Q: What does r²SCAN give for Ag₂CaIn₅ (Immm)?
A: The elastic constant (C11) is 79.2 GPa, the elastic constant (C12) is 37.0 GPa, the elastic constant (C13) is 32.9 GPa, the elastic constant (C22) is 101 GPa, the elastic constant (C23) is 49.3 GPa and the elastic constant (C33) is 72.6 GPa.

Task: estimate the r2SCAN+rVV10 result for RbKHgCl4 (P21/m).
Answer: electrons per atom (filled shells, Cl 3p) 5.7 and band centre from the valence band top (filled shells, Cl 3p) -1.24 eV

Q: What does r2SCAN+rVV10 give for AsS2 (C2/m)?
A: The energy above hull is 59 meV/atom, the cohesive energy is 3.16 eV/atom and the density is 3.58 g/cm³.

Task: estimate the r2SCAN+U result for Mn₂O₅Sr₂ (Cmmm).
Answer: energy above hull 66 meV/atom and density 5.22 g/cm³

Task: estimate the r²SCAN result for Er3Si5 on BeTe(110).
Answer: interface energy -0.0198 J/m²

Task: estimate the r²SCAN result for AgCa₅O₆ (C2/m).
Answer: nearest neighbours (Ca–O) 2.29 Å and nearest neighbours (Ag–O) 2.33 Å

Task: estimate the r2SCAN+rVV10 result for BSe₃Te₄Y₈ (R3̄m).
Answer: electrons per atom (filled shells, Te 5p) 4.6, band centre from the Fermi level (filled shells, Te 5p) -4.01 eV, electrons per atom (filled shells, Se 4p) 4.6 and band centre from the Fermi level (filled shells, Se 4p) -5.11 eV

Task: estimate the r2SCAN+U shifted to the HSE06 gap result for CMnNa₃O₇P (P2₁/m).
Answer: refractive index at 589 nm (along b) 1.55, refractive index at 589 nm (nearly perpendicular to the bc plane) 1.61 and refractive index at 589 nm (at 8° from c) 1.62
In the lab, it shows a refractive index of 1.563 (sidorenkite, at 589 nm).

Q: What does PET-OMat-S (machine-learned potential) give for Pd3Zn2Al (Cmmm) (on the lattice of Cu3Zn2Al)?
A: The lowest optical phonon at the zone centre (negative if imaginary) is 65.19 cm⁻¹.

Q: What does r²SCAN give for Ag₂Au₂Ga (Cmcm)?
A: The electrons per atom (filled shells, Ga 4p) is 2.4 and the band centre from the Fermi level (filled shells, Ga 4p) is -3.80 eV.

Q: What does r2SCAN+rVV10 give for HgMgSSe (R3m)?
A: The volume is 26 Å³ per atom.

Task: estimate the rVV10 result for Ga₂NiO₄ (P3̄m1).
Answer: elastic constant C13 67.40 GPa, elastic constant C33 97.09 GPa, elastic constant C44 38.83 GPa and Poisson's ratio (Hill average) 0.303

Q: What does r2SCAN+DMFT at 600 K with a fixed double counting give for CaNiGeN (P4/nmm) (double counting: fixed, bands: r2scan, kelvin: 600)?
A: The magnetic ions' share of the states at the poorer edge of the gap by DMFT, taken as 0 if there is no gap or a wide band sets it is 0.00 %.

Q: What does r2SCAN shifted to the HSE06 gap give for CsF₆TiTl (P312)?
A: The refractive index at 589 nm (across c) is 1.59 and the refractive index at 589 nm (along c) is 1.55.

Task: estimate the rMS-RPBEl result for Nb₂TaTiW₄ (C2/m) (remark: doubtful: it includes the strain energy of another functional's geometry).
Answer: energy of formation 0.0 eV per atom

Task: estimate the r²SCAN result for O₂Ru (P2₁/c).
Answer: largest spin moment within a sphere 0.48 μB